Calculated properties

1. Na₄IF₃ [Pm3̄m]: DFT (LDA) isotropic aggregate VS 2.378 km s⁻¹, θD from the mean sound velocity 298.2 K
2. Y₂Sc₄InGaN₈ [Fmm2]: PET-OMat-S (machine-learned potential) isotropic aggregate VS 4.177 km s⁻¹, θD from the mean sound velocity 595.4 K
3. Ba₂TeSe [P4/mmm]: DFT-PBEsol isotropic aggregate VS 1.966 km s⁻¹, θD from the mean sound velocity 192.5 K
4. HfGe₃O₈ [Immm]: DFT-PBEsol isotropic aggregate VS 3.993 km s⁻¹, θD from the mean sound velocity 610.4 K
5. Sc4SbP3 [Pm-3m]: DFT-PBEsol isotropic aggregate VS 3.723 km s⁻¹, θD from the mean sound velocity 455.1 K
6. SrCaZnN₂ [Cmcm]: PET-OMAD-S (machine-learned potential) isotropic aggregate VS 2.958 km s⁻¹, θD from the mean sound velocity 380.9 K
7. CuAu-ordered InGaSb₂: DFT-PBEsol isotropic aggregate VS 2.074 km s⁻¹, θD from the mean sound velocity 217.7 K
8. B₃N₂As [I4̄m2], under biaxial strain of +0.8% in the (001) plane: DFT-PBEsol isotropic aggregate VS 6.903 km s⁻¹, θD from the mean sound velocity 1120 K